Computed values

Task: estimate the r2SCAN+U+rVV10 result for BaMnCl5 [Cc].
Answer: distance to the next valence band of its spin 0.00 eV